Simulation summary

PBEsol gives Na2Rb2SSe (space group P4mm) a theoretical smallest valence-to-conduction band gap at the same k-point of 1.518 eV.